[PBE] tetragonal Sr2MgMoO6: cell volume V (20 atoms) = 252.9 Å³
[MACE-MPA-0 (machine-learned potential)] MnCoGe in P63/mmc: cell volume V (6 atoms) = 75.58 Å³, volume per atom = 12.60 Å³
[r2SCAN+rVV10] BiInSnGeTe6 in R3: cell volume V (hexagonal axes) = 1014 Å³, number of formula units Z = 3, volume per atom = 33.80 Å³
[PET-OMat-S (machine-learned potential)] BeCuGe2As4 in I-42m: cell volume V (16 atoms) = 338.1 Å³
[r²SCAN] Li5Cd4In2VS12 in P-4: cell volume V = 551.0 Å³, number of atoms in the cell = 24
[r²SCAN] La4Au3Cu in Pmm2: cell volume V = 217.0 Å³, number of formula units Z = 1
[MACE-MPA-0 (machine-learned potential)] CaSi2 in P4132: cell volume V = 256.3 Å³, number of formula units Z = 4, volume per atom = 21.35 Å³
[OFR2] Al6PAs5 in C222: cell volume V (24 atoms) = 535.3 Å³